Calculated properties

r2SCAN predicts that Na<sub>3</sub>MgNbO<sub>5</sub> (C2) has a volume of the conventional unit cell (40 atoms) of 452.0 Å³.

PET-OMAD-S+D3(BJ) (machine-learned potential) predicts that Mo<sub>2</sub>S<sub>3</sub>Te (P3m1) has a volume of the conventional unit cell of 212.7 Å³ and a number of formula units Z of 2.

r2SCAN gives Sc<sub>2</sub>Co<sub>3</sub>Si (P6<sub>3</sub>/mmc) a volume of the conventional unit cell (12 atoms) of 166.1 Å³.

r2SCAN+rVV10 gives Sr2ZnTeO6 (I4/m) a volume of the conventional unit cell of 248.6 Å³, a number of formula units Z of 2 and a volume per atom of 12.43 Å³.

PBEsol gives MgCd2SSe2 (Imm2) a volume of the conventional unit cell (Z = 2) of 314.4 Å³.

PET-OMat-S (machine-learned potential) predicts that Fe<sub>2</sub>Ni<sub>7</sub> (P-31m) has a volume of the conventional unit cell of 98.55 Å³ and a number of atoms in the cell of 9.

r2SCAN predicts that Ti3NbHg2C2 (P3m1) has a volume of the conventional unit cell of 119.8 Å³, a number of formula units Z of 1 and a volume per atom of 14.97 Å³.

AM05 gives Pb2AlNbO6 (P4/mmm) a volume of the conventional unit cell of 121.5 Å³ and a number of formula units Z of 1.

WC gives AuPd<sub>2</sub>SnBi (P3m1) a volume of the conventional unit cell (5 atoms) of 112.4 Å³ and a volume per atom of 22.47 Å³.

PBEsol predicts that NaTaN2 (R-3m) has a volume of the conventional unit cell (hexagonal axes, Z = 3) of 141.9 Å³ and a volume per atom of 11.82 Å³.

WC gives AuSbTe<sub>2</sub> (Cmmm) a volume of the conventional unit cell of 211.6 Å³, a number of atoms in the cell of 8 and a volume per atom of 26.44 Å³.

PET-OMat-S (machine-learned potential) predicts that BiSb (Pm-3m) has a volume of the conventional unit cell (Z = 1) of 59.34 Å³.

r2SCAN gives Ni<sub>3</sub>InC (Pm-3m) a volume of the conventional unit cell of 56.50 Å³ and a number of atoms in the cell of 5.

PET-OMat-S+D3(BJ) (machine-learned potential) predicts that Ga<sub>3</sub>Al<sub>5</sub>As<sub>8</sub> (Cm) has a volume of the conventional unit cell of 730.7 Å³ and a number of formula units Z of 2.

N12 predicts that Sc<sub>6</sub>CuP<sub>2</sub> (P-62m) (remark: doubtful) has a volume of the conventional unit cell of 162.2 Å³, a number of atoms in the cell of 9 and a volume per atom of 18.03 Å³.

r2SCAN gives AlCu<sub>7</sub> (P-6m2) a volume of the conventional unit cell (Z = 1) of 94.25 Å³.